DFT results

We ran PBEsol+DMFT on orthorhombic CoPdNi3 (space group Imm2) (uniaxial [001] strain of +2.4%, laterally clamped) and found that its largest lasting magnetic moment of any d shell in the paramagnetic regime is 1.577 Bohr magnetons, its largest instantaneous d-shell magnetic moment is 1.870 Bohr magnetons and its quasiparticle mass enhancement 1/Z is 3.432.
When Pd3Pt (space group I4/mmm) is calculated with r2SCAN, the magnitude of the Pd spin magnetic moment with spin-orbit coupling is 0.31 Bohr magnetons, the magnitude of the Pt spin magnetic moment with spin-orbit coupling is 0.39 Bohr magnetons and the net spin moment μS from a spin-orbit calculation is 1.27 μB per formula unit.
When rhombohedral In6GaN7 (space group R3) is calculated with SevenNet-l3i5+D3(BJ) (machine-learned potential), the bulk modulus K is 137 GPa.
We ran r2SCAN on RuPd3As2 (space group Ibam) and found that its elastic modulus c44 is 6.9 GPa, its elastic modulus c55 is 30.0 GPa and its elastic modulus c66 is 18.5 GPa.
We ran HSE06 on monoclinic K2NiTiS4 (space group C2/c) and found that its calculated direct band gap is 2.48 eV.
When YPdAs (space group Pnma) (at 600 K) is calculated with r2SCAN (remark: metallic, and in good metals electrons carry most of the heat; the lattice part leaves out scattering by electrons, so may be too high), the lattice thermal conductivity (κl) along [100] is 0.90 W m-1 K-1, the κL along b is 1.3 W m-1 K-1 and the κL along c is 0.96 W m-1 K-1.
When a neutral Rh-on-Mg antisite in MgZrRhAl (space group F-43m) (32-atom cell) is calculated with r²SCAN0, the calculated largest gap near EF is 0.693 eV and the calculated highest occupied to lowest unoccupied eigenvalue gap is 0.000 eV.
We ran BEEF-vdW on rhombohedral VPbO2 (space group R-3m) (uniaxial strain ∥ [11-20]: +2%) and found that its D(E) averaged from about 0.2 eV below to about 0.2 eV above EF is 0.859 states/eV per atom, its mean Fermi velocity ⟨vF⟩ is 2.304 10⁵ m/s, its spin polarisation of the electronic states near the Fermi level is 90.37 %, its largest single-site spin moment (m_max) is 1.737 Bohr magnetons, its strain energy per atom is -1.640 meV atom⁻¹ and its applied uniaxial stress (σ > 0 for tension) is 0.981 GPa.
In experiments on GeO2 (rutile, P42/mnm), the band gap is 4.68 eV. When orthorhombic germanium oxide (GeO2) (space group Pnma) is calculated with MS-B86bl, the calculated lowest direct bandgap is 2.824 eV.
We ran r2SCAN on Ba8NiAu2 (space group C2/m) and found that its magnetisation μ0M is 0.002 T and its spin polarisation P(EF) is -10 %.
We ran r²SCAN with HSE06 band edges on Tb on Li's site in LiBa2ReN4 (space group P21/m) (remark: further charges may be stable; 4f levels left out) and found that its (2+/+) thermodynamic transition level below the conduction band edge is 0.21 eV and its donor ionization energy (+/0) is 0.05 eV.
When Hf3Ni3AlGeAs (space group C2221) is calculated with Meep, on r²SCAN with the gap of HSE06 (remark: a lower bound), the wire-grid polarizer extinction ratio at 365 nm is 67.6 dB.
We ran r²SCAN+rVV10 on trigonal Gd2H2Br3Cl (space group P3m1) and found that its paramagnetic Curie–Weiss temperature is -18 K.
Experimentally, ZnGa2Se4 (I-4) has a = 5.496, c = 10.99 Å (defect chalcopyrite, 298 K, structure uncertain). We ran PBE on defect chalcopyrite ZnGa2Se4 (space group I-4) and found that its unit-cell parameter a is 5.629 angstrom and its lattice parameter c is 11.067 angstrom.
When orthorhombic PtAu2O5 (space group Imma) is calculated with r2SCAN (remark: the magnetic order is undecided), the magnetization M is 0.1 Bohr magnetons per atom.
When tetragonal Ta3W2Mo (space group P4/mmm) is calculated with PBEsol+DMFT, the largest lasting magnetic moment of any d shell in the paramagnetic regime is 0.074 Bohr magnetons, the largest instantaneous d-shell magnetic moment is 1.727 Bohr magnetons and the quasiparticle mass enhancement 1/Z is 1.020.
We ran r2SCAN on Na4AgCl5 (space group Immm) and found that its atomic volume is 22 Å3/atom.
We ran r2SCAN on orthorhombic CoNiSi2 (space group Pmc21) and found that its D(E) averaged from about 0.2 eV below to about 0.2 eV above EF is 0.298 states/eV per atom.
We ran r²SCAN+rVV10 on rhombohedral PbThCl6 (space group R-3) and found that its atomic volume is 31 Å3/atom.
We ran HSE06 on a (11-20) film of Ga3AlPSb3 (about 8 Å thick (on the ordered crystal's own axes), with As for the outermost Sb) and found that its VBM depth below vacuum is 5.5 eV.
When orthorhombic KMg3ZnPAs2 (space group Pmm2) is calculated with LDA (remark: doubtful), the hole effective mass mh* harmonically averaged over directions is 0.542 m₀.
When a-Si36.7B3.2O24N36.1 is calculated with r²SCAN+rVV10 (remark: a learned potential made the glass), the speed of sound (longitudinal) is 8.61 km/s and the transverse sound velocity is 4.98 km/s.
We ran r²SCAN+rVV10 on orthorhombic potassium niobate (010) covered by cubic copper vanadium selenide (110) and found that its shortest interfacial contact distance is 1.89 angstrom.
When tetragonal HfRh2Co (space group P4/mmm) is calculated with MACE-MPA-0 (machine-learned potential), the c44 is 113.6 GPa, the polycrystalline Poisson's ratio ν (Hill average) is 0.309, the longitudinal wave speed cL in a polycrystal is 4.856 km/s, the transverse elastic wave velocity in the polycrystal is 2.555 km/s and the Debye temperature from elastic constants is 346.9 K.